Simulation summary

We ran GGA-PBEsol on SrZn2GaSi (#107) and found that its volume of the unit cell is 189.2 Å³, its number of formula units Z is 2 and its volume per atom is 18.92 Å³.
We ran r²SCAN on La4Si2O7S3 (#141) and found that its volume of the unit cell (128 atoms) is 2135 Å³.
We ran r²SCAN+rVV10 on CsRb2Ag2GaSeS3 (#14) and found that its volume of the conventional unit cell (40 atoms) is 1247 Å³.
When MnPd4 (I4/m) is calculated with r²SCAN, the unit cell volume is 149.0 Å³ and the number of atoms in the cell is 10.
We ran r²SCAN+rVV10 on Na6Li16CaP8 (#225) and found that its cell volume is 1900 Å³ and its number of atoms in the cell is 124.
We ran GGA-PBEsol on ScCu2AlO4 (#12) and found that its volume of the conventional unit cell is 180.6 Å³, its number of formula units Z is 2 and its volume per atom is 11.29 Å³.
When VO (#221) is calculated with r²SCAN, the unit-cell volume (6 atoms) is 59.34 Å³.
When Mg3TaNb2N6 (#12) is calculated with GGA-PBEsol, the unit cell volume is 247.2 Å³ and the number of formula units Z is 2.
When CaCe2Br6 (#12) is calculated with r²SCAN+rVV10, the conventional cell volume (18 atoms) is 595.6 Å³ and the volume per atom is 33.09 Å³.
We ran GGA-PBEsol on Sr2Cu2GaGe3 (#38) and found that its unit-cell volume (16 atoms) is 323.2 Å³.
When YGaTe2H2 (Pmm2) is calculated with GGA-PBEsol, the volume of the unit cell is 113.2 Å³ and the number of formula units Z is 1.
When Ta2TiVFe2 (#12) is calculated with PET-OMat-S (machine-learned potential), the conventional cell volume (12 atoms) is 172.9 Å³ and the volume per atom is 14.41 Å³.
When face-centered cubic Ir is calculated with GGA-PBEsol, the cell volume (4 atoms) is 56.20 Å³ and the volume per atom is 14.05 Å³.
When Y4PdZn3 (#123) is calculated with r²SCAN, the conventional cell volume (Z = 1) is 178.4 Å³.
When CuAgZn (Imm2) is calculated with r²SCAN, the cell volume V is 84.48 Å³, the number of formula units Z is 2 and the volume per atom is 14.08 Å³.
When InTiNbO6 (#102) is calculated with HSE, the volume of the unit cell (Z = 2) is 207.4 Å³ and the volume per atom is 11.52 Å³.
When LuBi2O4Cl (#123) is calculated with r²SCAN, the volume of the conventional unit cell (Z = 1) is 131.8 Å³.
We ran SevenNet-0 (machine-learned potential) on Li3HF2 (#71) and found that its unit cell volume is 99.72 Å³ and its number of atoms in the cell is 12.
We ran GGA-PBE on CaW2O7 (R-3m) and found that its cell volume (hexagonal axes, Z = 3) is 769.2 Å³.
We ran r²SCAN on Ca6Ag4Zn3 (#65) and found that its unit cell volume (Z = 2) is 707.7 Å³.
We ran r²SCAN on CaZr2F11 (#72) and found that its unit-cell volume (56 atoms) is 845.0 Å³.
We ran GGA-PBEsol on AuZn4Ga (#123) and found that its unit-cell volume (Z = 1) is 91.18 Å³.
We ran GGA-PBEsol on PdNiO2 (#166) and found that its conventional cell volume (hexagonal axes, 12 atoms) is 125.2 Å³ and its volume per atom is 10.43 Å³.
We ran GGA-PBEsol on C5Si7 (P3m1) and found that its cell volume V is 140.5 Å³, its number of atoms in the cell is 12 and its volume per atom is 11.71 Å³.
When Ta2Nb2Mn (#69) is calculated with PET-OMat-S (machine-learned potential), the unit cell volume is 333.9 Å³ and the number of formula units Z is 4.
We ran r²SCAN on MnRhGe (#189) and found that its volume of the conventional unit cell is 132.9 Å³ and its number of atoms in the cell is 9.
We ran GGA-PBEsol on Ba2In5Al3 (#115) and found that its conventional cell volume is 265.5 Å³, its number of formula units Z is 1 and its volume per atom is 26.55 Å³.
When Ga2TiF8 (#12) is calculated with r²SCAN, the volume of the unit cell (Z = 2) is 291.7 Å³ and the volume per atom is 13.26 Å³.
We ran r²SCAN on chromatite (CaCrO4) and found that its volume of the conventional unit cell (Z = 4) is 326.9 Å³.
We ran SevenNet-0 (machine-learned potential) on Cu2GaAlO4 (#58) and found that its volume of the conventional unit cell is 172.6 Å³ and its number of formula units Z is 2.
We ran GGA-PBEsol on RhAl (#198) and found that its cell volume V is 109.1 Å³, its number of atoms in the cell is 8 and its volume per atom is 13.64 Å³.
When Sn4PbGe3 (#6) is calculated with MACE-MPA-0 (machine-learned potential), the volume of the conventional unit cell (8 atoms) is 250.6 Å³.